First-principles data

Q: What does r2SCAN+rVV10 give for RbTlSe (Pnma)?
A: The net moment per formula unit is 0.00 μB.